{"formula": "NiCo5S8", "sg": "F-43m", "case": "at 600 K", "xc": "r2SCAN meta-GGA", "frequency at 50% cumulative lattice thermal conductivity [cm^-1]": 76, "frequency at 90% cumulative lattice thermal conductivity [cm^-1]": 179}
{"formula": "orthorhombic BaTm₂Se₄", "sg": "Pnma", "case": "at 300 K", "xc": "r2SCAN+rVV10", "frequency at 50% cumulative lattice thermal conductivity [cm^-1]": 39, "frequency at 90% cumulative lattice thermal conductivity [cm^-1]": 91}
{"formula": "MnIn2Se3S", "sg": "P1", "case": "at 600 K", "xc": "r2SCAN+rVV10", "frequency at 50% cumulative lattice thermal conductivity [cm^-1]": 31, "frequency at 90% cumulative lattice thermal conductivity [cm^-1]": 56}
{"formula": "tetragonal ordered Mg₀.₅Zn₀.₅S", "sg": "P-4m2", "case": "at 300 K", "xc": "r2SCAN meta-GGA", "frequency at 50% cumulative lattice thermal conductivity [cm^-1]": 57, "frequency at 90% cumulative lattice thermal conductivity [cm^-1]": 138}
{"formula": "cubic Ba₂MnHfO₆", "sg": "Fm-3m", "case": "at 300 K", "xc": "r2SCAN+U", "frequency at 50% cumulative lattice thermal conductivity [cm^-1]": 66, "frequency at 90% cumulative lattice thermal conductivity [cm^-1]": 241}
{"formula": "cubic Ca₆Al₇O₁₆", "sg": "I-43d", "case": "at 300 K", "xc": "r2SCAN meta-GGA", "frequency at 50% cumulative lattice thermal conductivity [cm^-1]": 61, "frequency at 90% cumulative lattice thermal conductivity [cm^-1]": 107}
{"formula": "Mn5O8", "sg": "C2/m", "case": "at 300 K", "xc": "r2SCAN+U", "frequency at 50% cumulative lattice thermal conductivity [cm^-1]": 86, "frequency at 90% cumulative lattice thermal conductivity [cm^-1]": 230}
{"formula": "trigonal ordered Mg₀.₅Zn₀.₅O", "sg": "P3m1", "case": "at 300 K", "xc": "r2SCAN meta-GGA", "frequency at 50% cumulative lattice thermal conductivity [cm^-1]": 107, "frequency at 90% cumulative lattice thermal conductivity [cm^-1]": 252}
{"formula": "AlB2-type NbB₂", "case": "at 300 K", "xc": "r2SCAN meta-GGA", "frequency at 50% cumulative lattice thermal conductivity [cm^-1]": 150, "frequency at 90% cumulative lattice thermal conductivity [cm^-1]": 206}
{"formula": "cubic Na₁₀SrSn₁₂", "sg": "I-43m", "case": "at 300 K", "xc": "r2SCAN meta-GGA", "frequency at 50% cumulative lattice thermal conductivity [cm^-1]": 18, "frequency at 90% cumulative lattice thermal conductivity [cm^-1]": 57}
{"formula": "SrLaMgTaO6", "sg": "Pc", "case": "at 300 K", "xc": "r2SCAN meta-GGA", "frequency at 50% cumulative lattice thermal conductivity [cm^-1]": 51, "frequency at 90% cumulative lattice thermal conductivity [cm^-1]": 193}
{"formula": "monoclinic NiP₂O₆", "sg": "C2/c", "case": "at 600 K", "xc": "r2SCAN+U", "frequency at 50% cumulative lattice thermal conductivity [cm^-1]": 94, "frequency at 90% cumulative lattice thermal conductivity [cm^-1]": 539}
{"formula": "Ag2ZnSiTe4", "sg": "I-42m", "case": "at 300 K", "xc": "r2SCAN+rVV10", "frequency at 50% cumulative lattice thermal conductivity [cm^-1]": 30, "frequency at 90% cumulative lattice thermal conductivity [cm^-1]": 84}
{"formula": "monoclinic K₃NpO₄(OH)₂·2H₂O", "sg": "P2₁/c", "case": "at 300 K", "xc": "r2SCAN meta-GGA", "frequency at 50% cumulative lattice thermal conductivity [cm^-1]": 39, "frequency at 90% cumulative lattice thermal conductivity [cm^-1]": 133}
{"formula": "tetragonal ordered In₀.₅Al₀.₅Se", "sg": "I4/mcm", "case": "at 600 K", "xc": "r2SCAN+rVV10", "frequency at 50% cumulative lattice thermal conductivity [cm^-1]": 65, "frequency at 90% cumulative lattice thermal conductivity [cm^-1]": 185}
{"formula": "trigonal Li₄P₂S₆", "sg": "P-3m1", "case": "at 300 K", "xc": "r2SCAN meta-GGA", "frequency at 50% cumulative lattice thermal conductivity [cm^-1]": 56, "frequency at 90% cumulative lattice thermal conductivity [cm^-1]": 172}
{"formula": "cubic Bi₂MnS₄", "sg": "Fd-3m", "case": "at 300 K", "xc": "r2SCAN+rVV10", "frequency at 50% cumulative lattice thermal conductivity [cm^-1]": 37, "frequency at 90% cumulative lattice thermal conductivity [cm^-1]": 80}
{"formula": "monoclinic BaAsSe₃", "sg": "P2₁/c", "case": "at 600 K", "xc": "r2SCAN+rVV10", "frequency at 50% cumulative lattice thermal conductivity [cm^-1]": 21, "frequency at 90% cumulative lattice thermal conductivity [cm^-1]": 64}
{"formula": "sillimanite (Al2SiO5)", "sg": "Pnma", "case": "at 300 K", "xc": "r2SCAN meta-GGA", "frequency at 50% cumulative lattice thermal conductivity [cm^-1]": 109, "frequency at 90% cumulative lattice thermal conductivity [cm^-1]": 331}
{"formula": "Gd2GeO5", "sg": "C2/c", "case": "at 600 K", "xc": "r2SCAN meta-GGA", "frequency at 50% cumulative lattice thermal conductivity [cm^-1]": 42, "frequency at 90% cumulative lattice thermal conductivity [cm^-1]": 197}
{"formula": "Ba2ZnHfS5", "sg": "Cmc21", "case": "at 600 K", "xc": "r2SCAN+rVV10", "frequency at 50% cumulative lattice thermal conductivity [cm^-1]": 35, "frequency at 90% cumulative lattice thermal conductivity [cm^-1]": 100}
{"formula": "rhombohedral CrSe₂", "sg": "R3m", "case": "at 300 K", "xc": "r2SCAN+rVV10", "frequency at 50% cumulative lattice thermal conductivity [cm^-1]": 67, "frequency at 90% cumulative lattice thermal conductivity [cm^-1]": 114}
{"formula": "monoclinic Au₃SnP₇", "sg": "P2₁/m", "case": "at 300 K", "xc": "r2SCAN meta-GGA", "frequency at 50% cumulative lattice thermal conductivity [cm^-1]": 32, "frequency at 90% cumulative lattice thermal conductivity [cm^-1]": 186}
{"formula": "NdZnAsO", "sg": "P4/nmm", "case": "at 300 K", "xc": "r2SCAN meta-GGA", "frequency at 50% cumulative lattice thermal conductivity [cm^-1]": 62, "frequency at 90% cumulative lattice thermal conductivity [cm^-1]": 376}
{"formula": "tetragonal TmBi₂O₄I", "sg": "P4/mmm", "case": "at 600 K", "xc": "r2SCAN meta-GGA", "frequency at 50% cumulative lattice thermal conductivity [cm^-1]": 63, "frequency at 90% cumulative lattice thermal conductivity [cm^-1]": 313}
{"formula": "cubic Cu₃WO₆", "sg": "Pa-3", "case": "at 300 K", "xc": "r2SCAN meta-GGA", "frequency at 50% cumulative lattice thermal conductivity [cm^-1]": 27, "frequency at 90% cumulative lattice thermal conductivity [cm^-1]": 90}
{"formula": "tetragonal InO", "sg": "I4/mmm", "case": "at 300 K", "xc": "r2SCAN meta-GGA", "frequency at 50% cumulative lattice thermal conductivity [cm^-1]": 51, "frequency at 90% cumulative lattice thermal conductivity [cm^-1]": 153}
{"formula": "Y2CuZnAs2O2", "sg": "P-4m2", "case": "at 300 K", "xc": "r2SCAN meta-GGA", "frequency at 50% cumulative lattice thermal conductivity [cm^-1]": 82, "frequency at 90% cumulative lattice thermal conductivity [cm^-1]": 446}
{"formula": "FeV2Se4", "sg": "Cm", "case": "at 600 K", "xc": "r2SCAN meta-GGA", "frequency at 50% cumulative lattice thermal conductivity [cm^-1]": 52, "frequency at 90% cumulative lattice thermal conductivity [cm^-1]": 132}
{"formula": "cubic Ho₃Au₃Sb₄", "sg": "I-43d", "case": "at 600 K", "xc": "r2SCAN meta-GGA", "frequency at 50% cumulative lattice thermal conductivity [cm^-1]": 25, "frequency at 90% cumulative lattice thermal conductivity [cm^-1]": 68}
{"formula": "tetragonal Ba₃Cu₃Sc₄O₁₂", "sg": "I4/mcm", "case": "at 600 K", "xc": "r2SCAN meta-GGA", "frequency at 50% cumulative lattice thermal conductivity [cm^-1]": 54, "frequency at 90% cumulative lattice thermal conductivity [cm^-1]": 334}
{"formula": "monoclinic Gd₂Hf₂O₇", "sg": "C2/m", "case": "at 300 K", "xc": "r2SCAN meta-GGA", "frequency at 50% cumulative lattice thermal conductivity [cm^-1]": 44, "frequency at 90% cumulative lattice thermal conductivity [cm^-1]": 159}